Simulation summary

compound & space group & system & theory & remark & result \\
\hline
CuInSn2 & P4/mmm & - & PBEsol & - & volume 22.1 Å3/atom \\
MgZr5Ru4 & P4/mmm & 99Ru Mössbauer spectrum & r2SCAN & - & ⟨δ⟩ relative to Ru metal -0.03 mm/s \\
Sr$_{2}$BiFeO$_{5}$ & Cmc2$_{1}$ & - & r²SCAN+U & - & ΔE$_{hull}$ 78 meV per atom; calculated density 6.12 g/cm3; formation energy E$_{f}$ calculated with spin–orbit coupling (SOC) -2.189 eV per atom \\
CaNi$_{2}$Zn$_{5}$ & Immm & - & r2SCAN & - & volume-specific absorption cross-section σ$_{abs}$/V of a small sphere in H₂O (400–700 nm) 19 μm²/μm³; volume-specific absorption cross-section σ$_{abs}$/V of a small sphere in H₂O (700–1350 nm) 3.3 μm²/μm³ \\
Nb$_{4}$SnB$_{2}$P & P$\bar{6}$m2 & - & r2SCAN & - & spectral position of the reflectivity minimum 410 nm; dip reflectance 45 % \\
BaCaAl$_{2}$ & Cmcm & - & r2SCAN & - & mean net atomic charge of Ba from Bader analysis 1.06 e; mean net atomic charge of Ca from Bader analysis 0.74 e; mean net atomic charge of Al from Bader analysis -0.90 e \\
Mg2GaPN4 & Pmn21 & Ga on Mg's site, in the growth that favours it most & r²SCAN with HSE06 band edges & further charges may be stable & formation energy E$_{f}$ of the defect with charge +1 for a Fermi level at the top of the valence band -1.90 eV; formation energy E$_{f}$ of the defect with charge -1 for a Fermi level at the top of the valence band 5.65 eV \\
Ca$_{2}$AgSi & P2$_{1}$/m & - & r2SCAN & - & intraband plasma frequency 2.46 eV; RMS Fermi velocity 3.15 ×10⁵ m/s; figure of merit ρ$_{0λ}$ 28.0 ×10⁻¹⁶ Ω m²; ħω_p,min 1.74 eV; largest intraband plasma frequency 3.12 eV; ρλ product along the best axis 18.7 ×10⁻¹⁶ Ω m² \\
TaRuTe$_{4}$ & Pmn2$_{1}$ & - & r²SCAN+rVV10 & - & Te 5p orbital occupancy per atom 4.1; mean energy of the filled tellurium 5p states measured from the Fermi level -3.13 eV \\
YScSi$_{2}$O$_{7}$ & C2 & at 600 kelvin & r2SCAN & - & lattice contribution to the thermal conductivity 3.8 W/(m K); isotopically pure lattice thermal conductivity 3.8 W/(m K); lattice thermal conductivity at a crystallite size of 100 nm 3.1 W/(m K); lattice component of thermal diffusivity 1.3 mm²/s; constant-volume heat capacity 3.00 MJ/(m³ K); heat-capacity-weighted mean anharmonic linewidth relative to frequency (%) 3.3 \\
NaNdTiO4 & P4/nmm & Nd vacancy & r²SCAN with HSE06 band edges & The perfect crystal gains by a distortion that a defect or a carrier set off in another calculation, so it is probably unstable at 0 K, and these numbers are for the undistorted form; 4f levels left out & (+3/+2) CTL above the VBM 0.13 eV; (+3/+2) CTL below the CBM 4.16 eV \\
Ga$_{2}$Se$_{2}$S & Imm2 & - & r²SCAN + spin-orbit coupling & - & spin-splitting energy ΔE (VB) 0.00 meV; spin-orbit-induced spin splitting in the conduction band 0.00 meV; CB spin-splitting coefficient α 0.24 eV Å \\
ScZr$_{2}$B$_{6}$ & P6/mmm & - & r2SCAN & - & B$_{0}$ 228 GPa \\
ScPt$_{2}$Al & Pmmm & - & r2SCAN & - & mean net atomic charge of Sc from Bader analysis 1.62 e; mean net atomic charge of Pt from Bader analysis -1.89 e; mean net atomic charge of Al from Bader analysis 2.15 e \\
VAu$_{3}$ & I4/mmm & - & HSE06 & not the ground state & calculated bandgap 0.00 eV \\
MgTaPt6 & Cmmm & - & WC & - & electronic density of states near the Fermi level (within about 0.4 eV) 0.854 states/eV per atom \\